Simulation summary

Q: What does r2SCAN+U give for monoclinic KZrTi2O6 [P21] (remark: the magnetic order is undecided)?
A: The total magnetic moment is 0.00 μB per formula unit.

Task: estimate the DFT-PBEsol result for CoPt2Ni5 [I4/mmm].
Answer: magnetic moment 5.50 μB per formula unit